DFT results

OFR2 predicts that hafnium platinum silicide (Hf$_2$PtSi$_2$) (Immm, no. 71) has a conventional cell volume of 162.3 Å³, a number of formula units Z of 2 and a volume per atom of 16.23 Å³. PBEsol gives the Mg-Pt-Al compound Mg$_2$PtAl (P6$_3$/mmc, no. 194) a conventional cell volume of 140.6 Å³ and a number of formula units Z of 2. r2SCAN predicts that HgGeSiO$_5$ (C2/c, no. 15) has a conventional cell volume (Z = 4) of 358.1 Å³. HSE06 predicts that the Sc-Sn compound Sc$_2$Sn (I4/mmm, no. 139) has a conventional cell volume (Z = 2) of 139.1 Å³. r2SCAN gives the Ca-Dy-Ni compound CaDyNi$_4$ (F$\bar{4}$3m, no. 216) a conventional cell volume of 355.9 Å³, a number of formula units Z of 4 and a volume per atom of 14.83 Å³. MACE-MPA-0 (machine-learned potential) predicts that silver copper oxide (AgCu$_3$O$_2$) (R$\bar{3}$m, no. 166) has a conventional cell volume (hexagonal axes, 18 atoms) of 261.7 Å³ and a volume per atom of 14.54 Å³. r2SCAN gives the Ta-Mo compound TaMo$_3$ (Fm$\bar{3}$m, no. 225) a conventional cell volume of 258.8 Å³ and a number of formula units Z of 4. HSE06 predicts that yttrium rhodium boride (YRh$_3$B$_2$) (P6/mmm, no. 191) has a conventional cell volume of 77.41 Å³ and a number of formula units Z of 1. r2SCAN predicts that Sn$_2$GeSi$_5$ (P1, no. 1) has a conventional cell volume of 381.6 Å³ and a number of formula units Z of 2. r2SCAN gives Eu4STe3 (C2/m) a conventional cell volume of 521.8 Å³ and a number of formula units Z of 2. PBEsol gives GaSn4 (Ccce) a conventional cell volume of 513.7 Å³ and a number of formula units Z of 4. MACE-MPA-0 (machine-learned potential) predicts that Ti5Si (Cmmm) has a conventional cell volume (12 atoms) of 193.1 Å³. r2SCAN predicts that the Ba-Pt-Au compound Ba$_2$Pt$_2$Au (Immm, no. 71) has a conventional cell volume (Z = 2) of 261.2 Å³. PET-OMat-S (machine-learned potential) gives Sr$_2$IrRuFe$_2$Pb$_4$ (C222, no. 21) a conventional cell volume (20 atoms) of 486.8 Å³. r2SCAN predicts that MoSiAs (P4/nmm, no. 129) has a conventional cell volume of 92.29 Å³ and a number of atoms in the cell of 6. TPSS gives tantalum indium sulfide (TaInS$_2$) (P$\bar{6}$m2, no. 187) a conventional cell volume of 84.04 Å³ and a number of atoms in the cell of 4.